DFT results

Formula & Symmetry & Theory & Magnitude of e²qQ/h at the Bi site [MHz] & Highest NQR transition frequency for Bi [MHz] \\
\hline
BaPdSnBi & Cmcm & r²SCAN+rVV10 & 743 & 123 \\